## Y5GeTe4 (I4/m, no. 87)
DFT (r2SCAN) results
volume of the unit cell (Z = 2): 574.4 Å³